Simulation summary

AgGdO2 [P63/mmc] was studied in PBEsol, where its unit cell volume equals 134.7 Å³ and its number of atoms in the cell equals 8.
Within r2SCAN, Nb3AlO6 [P1] is found to have a volume of the unit cell (Z = 2) of 241.8 Å³.